We ran r2SCAN on Ir<sub>7</sub>Sc [Fm-3m, cubic] and found that its cell volume V is 465.3 Å³, its number of formula units Z is 4 and its volume per atom is 14.54 Å³.

We ran vdW-DF3-opt2 on TiZr3Pt4 [Pmmm] and found that its cell volume V (8 atoms) is 143.3 Å³.

When TiGa<sub>5</sub>O<sub>4</sub> [P-3m1, trigonal] is calculated with r2SCAN, the cell volume V (Z = 1) is 134.5 Å³.

We ran r2SCAN on CaY<sub>2</sub>Se<sub>4</sub> [Fd-3m, cubic] and found that its cell volume V (Z = 8) is 1717 Å³ and its volume per atom is 30.67 Å³.

We ran WC on beta-beryllium monoxide and found that its cell volume V (8 atoms) is 58.22 Å³.

When InZr<sub>2</sub>B [R-3m, rhombohedral] is calculated with r2SCAN, the cell volume V (hexagonal axes) is 235.8 Å³ and the number of atoms in the cell is 12.

When Ti2PdZn [I4/mmm] is calculated with PET-OMat-S (machine-learned potential), the cell volume V (8 atoms) is 125.3 Å³.

When PtK<sub>2</sub>H<sub>4</sub> [P4/mmm, tetragonal] is calculated with r2SCAN, the cell volume V is 124.9 Å³ and the number of atoms in the cell is 7.

When MnTlCs<sub>4</sub>S<sub>4</sub> [I222, orthorhombic] is calculated with PBE, the cell volume V (Z = 2) is 750.6 Å³ and the volume per atom is 37.53 Å³.

We ran r2SCAN on Mg2ScZrAu2Ag2 [P-4m2] and found that its cell volume V (8 atoms) is 149.3 Å³.

We ran r2SCAN on Pt<sub>4</sub>NiTe<sub>4</sub> [P2/m, monoclinic] and found that its cell volume V is 188.6 Å³, its number of atoms in the cell is 9 and its volume per atom is 20.96 Å³.

When MgNi2O4 [I41/amd] is calculated with r2SCAN+U+rVV10, the cell volume V (Z = 4) is 276.6 Å³ and the volume per atom is 9.880 Å³.

When HfWC2 [R-3m] is calculated with PET-OMat-S (machine-learned potential), the cell volume V (hexagonal axes, Z = 3) is 136.3 Å³.

We ran PBEsol on CuRhAgSi [F-43m, cubic] and found that its cell volume V is 212.9 Å³, its number of formula units Z is 4 and its volume per atom is 13.31 Å³.

We ran PBEsol on ZnAgPd<sub>2</sub> [P-1, triclinic] and found that its cell volume V (Z = 1) is 58.97 Å³.

When ZnPt<sub>6</sub>Nb [Amm2, orthorhombic] is calculated with PET-OMat-S (machine-learned potential), the cell volume V (Z = 6) is 748.0 Å³.

When TiZrSe<sub>4</sub> [I-4m2, tetragonal] is calculated with PW91, the cell volume V is 303.6 Å³ and the number of formula units Z is 2.

When SnMg<sub>4</sub>SiO<sub>8</sub> [F-43m, cubic] is calculated with r2SCAN, the cell volume V is 579.7 Å³ and the number of formula units Z is 4.

When Al<sub>3</sub>Ru<sub>2</sub>Ni [Cmmm, orthorhombic] is calculated with r2SCAN, the cell volume V is 153.4 Å³, the number of atoms in the cell is 12 and the volume per atom is 12.78 Å³.

We ran PBEsol on Al2S3 [R-3c] and found that its cell volume V (hexagonal axes) is 514.1 Å³ and its number of atoms in the cell is 30.

When W<sub>8</sub>VBa<sub>7</sub>O<sub>32</sub> [P1, triclinic] is calculated with r2SCAN, the cell volume V is 783.8 Å³ and the number of atoms in the cell is 48.

When Pd<sub>3</sub>InCdSi [R3m, rhombohedral] is calculated with PET-OMat-S (machine-learned potential), the cell volume V (hexagonal axes) is 307.6 Å³ and the number of formula units Z is 3.

We ran r2SCAN on RbP<sub>3</sub>O<sub>8</sub> [P-3, trigonal] and found that its cell volume V (12 atoms) is 156.0 Å³.

We ran PBEsol on LiInMo2O8 [C2/c] and found that its cell volume V (Z = 4) is 547.7 Å³.